Crystal  Symmetry  System  Functional  Volume per atom [Å3/atom]
TiTa4Fe5  P4/mmm  +2.4% biaxial strain in the (001) plane  PET-OMat-S (machine-learned potential)  14.4
In4Ga2Te3Se3  P3m1  at 4 GPa  HSE06+D3  27.6